First-principles data

- ZnAlSbTe (space group R3m): r2SCAN+rVV10 vibrational entropy S_vib at T = 50 K 22.4 J/(mol K), vibrational entropy S_vib at T = 100 K 57.2 J/(mol K), vibrational entropy S_vib at T = 200 K 110.4 J/(mol K), vibrational entropy S_vib at T = 298 K 146.4 J/(mol K), vibrational entropy S_vib at T = 600 K 213.6 J/(mol K), vibrational entropy S_vib at T = 1000 K 264.0 J/(mol K)